Simulation summary

1. Ca2CuSn2 (space group C2/m): DFT (r2SCAN) C11 94.0 GPa, C12 26.2 GPa, C13 27.4 GPa, C22 103 GPa, C23 35.3 GPa, C33 93.3 GPa
2. β-Si3N4 (space group #176), P_Si–C_N pair: hybrid DFT (HSE06) (remark: shallow levels aren't counted) q_max (most positive stable charge) 2 e
3. orthorhombic InCa3P3 (space group #62), Sn_In center: r²SCAN with HSE06 band edges number of unpaired spins in charge state +1 0.00, number of unpaired spins in charge state 0 1, number of unpaired spins in charge state -1 0.00
4. rhombohedral Hg3YCs2F12 (space group #166): DFT (r2SCAN) ω_p 1.32 eV, √⟨v_F²⟩ 2.86 ×10⁵ m/s, interconnect figure of merit ρλ 81.3 ×10⁻¹⁶ Ω m², minimum plasma frequency 0.04 eV, largest principal plasma frequency 1.61 eV, best-axis ρλ 54.2 ×10⁻¹⁶ Ω m²